DFT results

DFT (PBEsol) gives CaO6Ra2Se (Fm-3m) a cell volume (40 atoms) of 569.3 Å³.